Calculated properties

When La6Ir3Sb [P21/m] is calculated with r2SCAN, the mean Bader charge (La) is 1.31 e, the mean Bader charge (Ir) is -2.05 e and the mean Bader charge (Sb) is -1.68 e. When N at the As position in Ba3Si2As4 [C2/c] (8f position, fractional coordinates 0.25, 0.2, 0.29, synthesis conditions most favouring the defect) is calculated with r2SCAN+rVV10 with HSE06 band edges, the formation energy with Fermi level at valence band top (charge +1) is 1.77 eV and the formation energy with Fermi level at valence band top (charge 0) is 1.90 eV.